First-principles data

Crystal	Space group	Functional	Re εr at 633 nm wavelength	Imaginary dielectric function ε2(633 nm)
trigonal Al1 Cu4 Ga1 La2	P3̄m1	r²SCAN	-7.7	14
orthorhombic In3 Mg1 Rh1 Y1	Pmma	r²SCAN	1.5	31
LaGaAl2	Amm2	r²SCAN	-8.2	31
orthorhombic Si4 Ti2 Y1	Immm	r²SCAN	-1.3	19